DFT results

compound, space group, system, method, result
strontium tin selenide (SrSnSe2), #14, -, HSE06, calculated band gap 1.48 eV
OsO3F2, #46, -, r2SCAN+rVV10, net magnetic moment 0.00 μB/atom
LiNa2CuSe2, P-6m2, -, PBEsol, calculated smallest direct gap 0.291 eV
SCl4, #217, -, r2SCAN+D4, net magnetic moment 0.00 μB/atom
yttrium rhodium phosphide (YRhP), #194, -, r2SCAN, formation energy -1.37 eV/atom
magnesium nickel arsenide (Mg3NiAs2), #160, no spin, r2SCAN, density 4.20 g/cm³; cohesive energy 3.03 eV/atom; states at Fermi level 0.15 per eV per atom
lithium europium molybdenum nitride (Li3EuMoN4), #215, -, r2SCAN, largest atomic moment 6.25 μB; magnetisation 0.57 T; size of the spin polarisation at Fermi level 100 %; lead of parallel spins over the best other order 17.9 meV per magnetic atom
niobium titanium carbide (Nb2TiC3), #164, -, r2SCAN, calculated band gap 0.00 eV
P in Ge(001) under +1% strain exposed to Se at Δμ_Se = −0.1 eV, -, -, LDA, surface energy 0.548 J/m²; mean surface stress 1.23 N/m; distance to a phase boundary 0.52 eV; segregation energy -0.171 eV
intermetallic CaPb3, #221, -, PBEsol, coherence length without defects 6782 nm; product of λ and the phonons' mean square energy 33 meV²; London penetration depth without defects 51 nm; logarithmic mean energy of the phonons that couple 7.6 meV; depairing current density without defects 1 MA/cm²
intermetallic PtBi2, #164, (0001) surface, RPBE, adsorption energy of H by RPBE 0.51 eV; adsorption energy of CO by RPBE 0.01 eV; adsorption energy of H less that of CO by RPBE 0.50 eV
Hf2Ge, I4/mcm, -, PBEsol, formation energy -0.72 eV/atom